r²SCAN gives Ti₃Mg₁₂CO₁₃N in P3m1 a unit cell volume (30 atoms) of 282.9 Å³.
GGA-PBEsol gives SnGe2Se3 in P3m1 a unit cell volume of 138.9 Å³, a number of formula units Z of 1 and a volume per atom of 23.16 Å³.
GGA-PBE predicts that B2 PtSc in Pm3̄m has a unit cell volume (2 atoms) of 35.96 Å³.
r²SCAN gives the hafnium ruthenium boride HfRu₃B in Pm3̄m a unit cell volume of 68.45 Å³ and a number of atoms in the cell of 5.
MEAM (force field) predicts that intermetallic TiNi in P4/mmm has a unit cell volume (2 atoms) of 26.98 Å³.
rev-vdW-DF2 predicts that the zinc tungsten nitride ZnWN₂ in P6₃mc has a unit cell volume of 85.52 Å³, a number of formula units Z of 2 and a volume per atom of 10.69 Å³.
HSE gives Al2In3NAs4 in Cm a unit cell volume of 459.1 Å³ and a number of formula units Z of 2.
vdW-DF-cx gives Li2ZnGeS4 in I-42m a unit cell volume (Z = 2) of 322.1 Å³.
mBEEF gives intermetallic Nb₂Ir₃ in Immm a unit cell volume (10 atoms) of 150.7 Å³.
GGA-PBEsol gives the niobium ruthenium germanide NbRuGe₂ in I4̄m2 a unit cell volume of 121.5 Å³, a number of formula units Z of 2 and a volume per atom of 15.18 Å³.
GGA-PBE gives Al₂Cu₂SSe₃ in C2 a unit cell volume of 342.7 Å³ and a number of formula units Z of 2.
r²SCAN predicts that intermetallic HfTa₂Sn₃ in P2₁2₁2₁ has a unit cell volume (Z = 4) of 496.3 Å³.
LDA gives hcp Co a unit cell volume (2 atoms) of 20.29 Å³.
SevenNet-l3i5 (machine-learned potential) predicts that the magnesium indium nitride MgIn₂N₂ in R3̄m has a unit cell volume (hexagonal axes) of 224.2 Å³, a number of atoms in the cell of 15 and a volume per atom of 14.95 Å³.
PET-OMat-S (machine-learned potential) predicts that the lithium cobalt germanide LiCo₂Ge in I4/mmm has a unit cell volume (8 atoms) of 88.17 Å³ and a volume per atom of 11.02 Å³.
GGA-PBEsol gives GeSi₂O₆ in C222 a unit cell volume (18 atoms) of 267.6 Å³ and a volume per atom of 14.86 Å³.
BEEF-vdW predicts that Cr5Cu in P4/mmm has a unit cell volume of 70.72 Å³ and a number of atoms in the cell of 6.
r²SCAN predicts that Ga₂InBP₄ in Amm2 has a unit cell volume of 309.2 Å³, a number of formula units Z of 2 and a volume per atom of 19.32 Å³.
r2SCAN+rVV10 gives intermetallic MgBi₂ in Cmcm a unit cell volume (12 atoms) of 346.7 Å³.
r2SCAN+SOC predicts that intermetallic ZrPd₆Pt₂ in Immm has a unit cell volume (18 atoms) of 278.1 Å³ and a volume per atom of 15.45 Å³.
r²SCAN gives intermetallic Fe₄Ir₃ in C2/m a unit cell volume of 185.1 Å³ and a number of formula units Z of 2.
GGA-PBEsol gives Ga4NPAs2 in P3m1 a unit cell volume (8 atoms) of 152.7 Å³ and a volume per atom of 19.08 Å³.
GGA-PBE predicts that Al₂CS in R3m has a unit cell volume (hexagonal axes) of 188.7 Å³ and a number of formula units Z of 3.
r²SCAN gives intermetallic Co₉Al in P4/m a unit cell volume of 111.6 Å³ and a number of atoms in the cell of 10.
r²SCAN gives the molybdenum boride MoB₃ in C2/m a unit cell volume of 136.2 Å³, a number of formula units Z of 4 and a volume per atom of 8.514 Å³.
r2SCAN+rVV10 predicts that the thallium bromide TlBr in R3̄ has a unit cell volume (hexagonal axes, Z = 24) of 1649 Å³.
r²SCAN predicts that the calcium titanium nitride CaTiN₂ in R3̄m has a unit cell volume (hexagonal axes, Z = 3) of 138.1 Å³ and a volume per atom of 11.51 Å³.
r2SCAN+SOC predicts that Heusler InAu₂Lu has a unit cell volume (Z = 4) of 320.8 Å³ and a volume per atom of 20.05 Å³.
RPBE gives the magnesium cadmium oxide MgCd₂O₃ in P3m1 a unit cell volume of 190.3 Å³, a number of formula units Z of 2 and a volume per atom of 15.86 Å³.
r2SCAN+rVV10 predicts that intermetallic Cs₂PdAu₂ in Cmcm has a unit cell volume (20 atoms) of 649.0 Å³.
MACE-MPA-0 (machine-learned potential) gives the indium bismuth selenide InBi₂Se₄ in Pbam (remark: doubtful: it relaxed to a cell whose proportions differ from the given one's by over 8%) a unit cell volume (14 atoms) of 408.9 Å³.
mBEEF gives ScIrGa in P-6m2 a unit cell volume (3 atoms) of 49.46 Å³.